tetragonal Fe-Co-Pt compound FeCoPt6 in P4/mmm, no. 123 was studied in r²SCAN, where its density of states at the Fermi energy including spin-orbit interaction equals 0.84 per eV per atom and its cohesive energy with SOC equals 5.21 eV atom⁻¹.

Within r²SCAN, Pt6AgAuB2 in P6/mmm is found to have a density of states at the Fermi energy including spin-orbit interaction of 0.35 per eV per atom.

Within r²SCAN, Nb2Pd2Pt in Immm is found to have a density of states at the Fermi energy including spin-orbit interaction of 0.65 per eV per atom.

Within r²SCAN, cubic Ti-Ir-In compound Ti6IrIn in Pm-3, no. 200 is found to have a density of states at the Fermi energy including spin-orbit interaction of 1.15 per eV per atom.

RhIr2Sn4 in R-3m was studied in r²SCAN, where its density of states at the Fermi energy including spin-orbit interaction equals 0.38 per eV per atom.

cubic Rh-Pt-Zn compound RhPtZn2 in Fm-3m, no. 225 was studied in r²SCAN, where its density of states at the Fermi energy including spin-orbit interaction equals 0.30 per eV per atom and its cohesive energy with SOC equals 3.90 eV atom⁻¹.

tetragonal Ca-Sc-Pt compound Ca3ScPt4 in P4/mmm, no. 123 was studied in r²SCAN, where its density of states at the Fermi energy including spin-orbit interaction equals 0.41 per eV per atom and its cohesive energy with SOC equals 4.83 eV atom⁻¹.

Within r²SCAN, orthorhombic Ti-Au-Zn-Al compound TiAuZnAl in Pmmm, no. 47 is found to have a density of states at the Fermi energy including spin-orbit interaction of 0.49 per eV per atom.

orthorhombic Y-Ir-Zn compound Y2IrZn in Amm2, no. 38 was studied in r²SCAN, where its density of states at the Fermi energy including spin-orbit interaction equals 0.65 per eV per atom and its cohesive energy with SOC equals 4.66 eV atom⁻¹.

Within r²SCAN, monoclinic La-Al-Sn compound La2AlSn2 in C2/m, no. 12 is found to have a density of states at the Fermi energy including spin-orbit interaction of 0.28 per eV per atom.

Within r²SCAN, rhombohedral Sr2MgSbO6 in R-3, no. 148 is found to have a density of states at the Fermi energy including spin-orbit interaction of 0.43 per eV per atom.

Within r²SCAN, monoclinic Hf-Cu-Ga compound Hf2Cu2Ga3 in C2/m, no. 12 is found to have a density of states at the Fermi energy including spin-orbit interaction of 0.36 per eV per atom.